Simulation summary

Formula; Space group; System; Functional; Volume per atom [Å3/atom]
intermetallic EuCa6; #148; -; PET-OMat-S (machine-learned potential); 42.0
RbBiSTe; #160; -; PET-OMAD-S (machine-learned potential); 32.7
CuAgZnSiSTe3; #1; -1.6% biaxial strain in the (001) plane; PBEsol; 24.7
SnTiGe2Te2; #99; +2.4% uniaxial strain along [001]; rev-vdW-DF2; 23.0
Sr3Zn4Sn4; Immm; -; r2SCAN; 26.5
TaSn2PtS8 (tantalum tin platinum sulfide); #10; +0.5% biaxial strain in the (001) plane; r²SCAN+rVV10; 21.6
Hg2Zn4SeTe5; #156; -; HSE06; 30.0
In3VO6; Ia-3; -; HSE06; 12.3
GaAlSeS; #156; -; HSE06+D3; 23.6
FrAmBr6; R-3m; -; r²SCAN+rVV10; 37.0
ordered GaSe0.75S1.25; #1; +2.4% biaxial strain in the (001) plane; LDA; 21.8
intermetallic La4MgPd; #216; -; PBEsol; 30.3